{"formula": "Mo3Ge2Si4", "sg": "Fmm2", "xc": "PBEsol", "conventional cell volume (Z = 4) [Å³]": 497.5, "volume per atom [Å³]": 13.82}
{"formula": "orthorhombic scandium tungsten boride ScWB3", "sg": "Cmcm", "xc": "r2SCAN", "unit cell volume (20 atoms) [Å³]": 198.6, "volume per atom [Å³]": 9.930}